First-principles data

## NaNiTl2F6 (sodium nickel thallium fluoride) (I4/mmm, no. 139), cell parameters taken from NaPdTl2F6
PBEsol+DMFT results
largest local d moment surviving at long times in the paramagnet: 1.831 Bohr magnetons
largest instantaneous d-shell magnetic moment: 1.872 Bohr magnetons

## AgCuCr2O4 (P-6m2)
r2SCAN+U results
electric field gradient Vzz at Cr: 1.51 ×10²¹ V/m²
electric field gradient asymmetry η at the chromium nucleus: 0.15
Cr quadrupolar coupling constant CQ (absolute value): 5.46 MHz
highest pure quadrupole resonance frequency of chromium: 2.74 MHz

## CaLaMn2O6 (calcium lanthanum manganese oxide) (Pmn21, no. 31)
r2SCAN+U results
magnetic moment at the Mn site: 3.12 Bohr magnetons
measured: La0.5Ca0.5MnO3 (alloy, Pnma): ordered moment = 2.02 μB (100 K, devitrified CE-type antiferromagnetic phase, same for Mn3+ and Mn4+, cooled in 7 T, warmed in 3 T, neutron diffraction)

## C32H30CoN2O10 (P-1, no. 2)
r2SCAN+rVV10 results
C11: 25.4 GPa
C12: 12.9 GPa
C13: 12.6 GPa
C22: 19.2 GPa
C23: 17.9 GPa
C33: 60.6 GPa

## Ca-Y-Co compound CaY12Co6 (Im-3, no. 204)
DFT (r2SCAN) results
number of 4d electrons per yttrium atom in filled states: 2.1
mean energy of the filled yttrium 4d states measured from the Fermi level: -1.44 eV
number of 3d electrons per cobalt atom in filled states: 7.9
mean energy of the filled cobalt 3d states measured from the Fermi level: -1.81 eV

## Fe-Zn-Al compound Fe7ZnAl4 (P-3m1, no. 164)
DFT (r2SCAN) results
slope of ln(magnetic moment) vs. ln(volume): 0.89
K: 133 GPa

## IrIn4S2 (iridium indium sulfide) (C2/m, no. 12)
r2SCAN+rVV10 results
remark: metallic, and in good metals electrons carry most of the heat
Pugh's ratio B/G: 1.89
longitudinal speed of sound: 3.31 km/s
transverse elastic wave velocity vt: 1.84 km/s
average sound velocity: 2.05 km/s
Debye temperature TD: 213 K
glass limit of κ_lat: 0.47 W/m-K

## ordered W0.25Mo0.75Se2 (P-6m2, no. 187)
r2SCAN+rVV10 results
lattice thermal conductivity along the a axis at 300 K from the Boltzmann transport equation with r2SCAN: 49.96 W/m-K
lattice thermal cond. κ_latt ∥ b (T = 300 K, r2SCAN, Boltzmann eq.): 49.96 W/m-K
lattice thermal conductivity along [001] at 300 K obtained by solving the BTE with r2SCAN force constants: 1.50 W/m-K
phonon mean-free-path at a normalised accumulated thermal conductivity of 0.5 at 300 K (Peierls–Boltzmann equation, r²SCAN): 133.0 nm
average LTC at 300 K excluding isotope scattering, from r2SCAN Boltzmann transport calculations: 37.00 W/m-K
four-phonon contribution to the total scattering rate of heat-carrying phonons at 300 K (BTE, r2SCAN): 1.8 %

## BiMoO4 (bismuth molybdenum oxide) (Pnc2, no. 30)
r2SCAN+U and HSE06 results
ωLO,max: 795 1/cm

## Hf-Sn compound Hf2Sn (I4/mmm, no. 139)
MACE-MPA-0 (machine-learned potential) results
mean atomic volume: 22 A^3/atom

## Fe-Al compound Fe2Al (Cmcm, no. 63)
DFT (r2SCAN) results
mean atomic volume: 12 A^3/atom

## Rh4AuAl5 (P4/mmm)
DFT (r2SCAN) results
mean Bader effective charge QB of Rh: -2.15 e
mean Bader effective charge QB of Au: -1.59 e
mean Bader effective charge QB of Al: 2.04 e